Calculated properties

crystal  space group  method  result
Al1 As4 Ga2 In1  I-4, no. 82  PET-OMat-S (machine-learned potential)  cell volume V (16 atoms) 401.3 Å³
La5 Sb1 Te5  C2/m, no. 12  r2SCAN+rVV10  cell volume V 807.8 Å³; number of atoms in the cell 22
As1 Fe2 Ga1  P2_1, no. 4  DFT (LDA)  cell volume V 94.50 Å³; number of formula units Z 2; volume per atom 11.81 Å³
Al6 As1 P4 Sb1  Cm, no. 8  DFT-PBEsol  cell volume V (Z = 2) 531.2 Å³
Br1 Cd1 F5 K1 Sb1  P1, no. 1  DFT-HSE06  cell volume V (Z = 1) 209.3 Å³; volume per atom 23.26 Å³
Al1 As1 Ga3 N3  Cm, no. 8  HISS  cell volume V 213.8 Å³; number of formula units Z 2
Mo1 Ta1  Cmmm, no. 65  DFT-r2SCAN  cell volume V 66.76 Å³; number of atoms in the cell 4
C3 Nb1 Ta2  P-62m, no. 189  DFT-PBEsol  cell volume V 67.90 Å³; number of formula units Z 1
WFe3C  P4/mmm  DFT-r2SCAN  cell volume V (Z = 1) 57.55 Å³
ordered Sr0.5Ca0.5O  P-3m1, no. 164  DFT-PBEsol  cell volume V 239.9 Å³; number of atoms in the cell 16
Pt2 Si1 Ti3  P4/mmm, no. 123  DFT-PBEsol  cell volume V (6 atoms) 87.81 Å³
Ge1 Ni5  Cmmm, no. 65  DFT-PBEsol  cell volume V 128.9 Å³; number of atoms in the cell 12